Simulation summary

formula  space group  system  theory  remark  result  expt.
Pd₂GeSi  Pmn2₁  -  DFT-r2SCAN  -  absorption of a small sphere in water (400 to 700 nm) 14 μm²/μm³; absorption of a small sphere in water (700 to 1350 nm) 6.7 μm²/μm³  -
MoF₃  R3̄c  (0001)-oriented surface, outermost layer a half layer of Mo, subsurface 3 F  r²SCAN+U  -  moment within spheres of topmost atoms (Mo) 2.09 μB  -
Be₀.₉₆₇V₀.₀₃₃Se  F4̄3m  randomly mixed alloy  DFT-r2SCAN  -  mixing energy 15.7 meV/atom; interaction parameter 0.972 eV per shared site; net spin moment 0.05 μB/atom; density 4.25 g/cm³; volume above Vegard's law 0.3 %  -
Li4GeO4  Cmcm  Al on Ge's site  r²SCAN with HSE06 band edges  further charges may be stable  unpaired electrons (charge 0) 1; unpaired electrons (charge -1) 0.00  -
MgHgZn2S4  I-42m  Mg vacancy  r²SCAN with HSE06 band edges  -  transition level above valence band (+2/0) 0.77 eV; transition level below conduction band (+2/0) 1.91 eV; transition level above valence band (0/-2) 1.20 eV; transition level below conduction band (0/-2) 1.47 eV  -
clinopyroxene MnGeO₃  -  -  DFT-HSE06  -  electronic permittivity 3.54; refractive index 1.88; birefringence 0.045; reflectance below the gap 0.093; electronic polarisability 6.52 Å³ per formula unit  MnGeO3 (orthopyroxene (enstatite type), Pbca): refractive index 1.834 (single crystal, at 589 nm, greatest principal value)
NiRh₄Zn₂Sn  P4/mmm  -  DFT-r2SCAN  -  sizes of spin moments (with spin-orbit coupling, Ni) 1.20 μB; sizes of spin moments (with spin-orbit coupling, Rh) 0.34 μB; net spin moment (with spin-orbit coupling) 2.37 μB per formula unit  -
pyrophanite (MnTiO3)  R-3  -  DFT-PBE  the highest polar mode's  TO phonon at Γ 625 cm⁻¹  -